Computed values

Zr3SeS5 [Pmn2_1] by r²SCAN+rVV10 (remark: without LO-TO splitting) → highest-frequency Γ mode without LO–TO splitting 404 1/cm
ZnHg3S2Te2 [R3m], at the lattice parameters of CdHg3S2Te2 by PET-MAD-S 1.6 (machine-learned potential) (remark: without LO-TO splitting) → highest-frequency Γ mode without LO–TO splitting 252 1/cm
Cu2AlBSe4 [I-4] by r2SCAN (remark: without LO-TO splitting) → highest-frequency Γ mode without LO–TO splitting 539 1/cm
Sn2TeSe6 [C2/m] by r²SCAN+rVV10 (remark: without LO-TO splitting) → highest-frequency Γ mode without LO–TO splitting 246 1/cm